First-principles data

formula, symmetry, case, theory, ⟨mh*⟩ (G₀W₀) [m0]
Pb2Al2O5, #60, "start: r²SCAN, carriers: holes", "G0W0@r²SCAN, with spin-orbit coupling where it matters, averaged at 300 K, over all directions", 3.23